Computed values

RbIO4 (rubidium periodate) (space group I41/a) by r2SCAN -> shear modulus 11 GPa, Young's modulus 28 GPa
Mg3NiO4 (space group P4/mmm) by r²SCAN+U -> shear modulus 128 GPa, Young's modulus 308 GPa
Ni3V2S8 (space group Pbam) by r2SCAN -> shear modulus 31.9 GPa, Young's modulus 75.9 GPa, Poisson ratio 0.19, density 3.93 g/cm³, hydrostatic bulk modulus 36.4 GPa, universal anisotropy index 1.5
Fr2AgAlF6 (space group Fm-3m) by r2SCAN -> shear modulus 7.0 GPa, Young's modulus 20.2 GPa, Poisson ratio 0.43, density 6.74 g/cm³, hydrostatic bulk modulus 50.4 GPa, universal anisotropy index 27
Al2Si2O7 (space group P21/c) by r2SCAN -> shear modulus 88 GPa, Young's modulus 221 GPa
Y3Zr3NiTe2 (space group P-62m) by r2SCAN -> shear modulus 51.7 GPa, Young's modulus 128 GPa, Poisson ratio 0.23, density 6.52 g/cm³, hydrostatic bulk modulus 80.2 GPa, universal anisotropy index 0.18
Ni(SO4)2 (space group C2/m) by r²SCAN+U+rVV10 -> shear modulus 10.1 GPa, Young's modulus 25.4 GPa, Poisson ratio 0.27, density 3.10 g/cm³, hydrostatic bulk modulus 15.1 GPa, universal anisotropy index 7.7
CaAg4 (space group I4/m) by r2SCAN -> shear modulus 17.6 GPa, Young's modulus 48.3 GPa, Poisson ratio 0.37, density 7.98 g/cm³, hydrostatic bulk modulus 60.8 GPa, universal anisotropy index 2.9
ScPt2Zn (space group P4/mmm) by r2SCAN -> shear modulus 55.6 GPa, Young's modulus 150 GPa, Poisson ratio 0.35, density 13.1 g/cm³, hydrostatic bulk modulus 168 GPa, universal anisotropy index 2.3
C12H14N6O (space group Cc) by r²SCAN+rVV10 -> shear modulus 4.2 GPa, Young's modulus 11.1 GPa, Poisson ratio 0.34, density 1.39 g/cm³, hydrostatic bulk modulus 11.4 GPa, universal anisotropy index 1.5
MgTa2N3 (space group P63/mcm) by r2SCAN -> shear modulus 220 GPa, Young's modulus 529 GPa, Poisson ratio 0.20, density 11.6 g/cm³, hydrostatic bulk modulus 295 GPa, universal anisotropy index 0.01
Ca3Fe7Si6O24 (space group C2) by r²SCAN+U -> shear modulus 77 GPa, Young's modulus 198 GPa
BaPt2Si2 (space group C2/c) by r2SCAN -> shear modulus 40.3 GPa, Young's modulus 108 GPa, Poisson ratio 0.34, density 9.00 g/cm³, hydrostatic bulk modulus 110 GPa, universal anisotropy index 0.82
La3Ga3Si (space group Imm2) by r2SCAN -> shear modulus 41.8 GPa, Young's modulus 102 GPa, Poisson ratio 0.22, density 6.01 g/cm³, hydrostatic bulk modulus 59.7 GPa, universal anisotropy index 0.16
ZrAg2 (space group Cmcm) by r2SCAN -> shear modulus 37.5 GPa, Young's modulus 102 GPa, Poisson ratio 0.36, density 9.03 g/cm³, hydrostatic bulk modulus 118 GPa, universal anisotropy index 2.0
HfZr3S6 (space group C2/m) by r2SCAN -> shear modulus 52.0 GPa, Young's modulus 130 GPa, Poisson ratio 0.25, density 5.27 g/cm³, hydrostatic bulk modulus 86.1 GPa, universal anisotropy index 0.69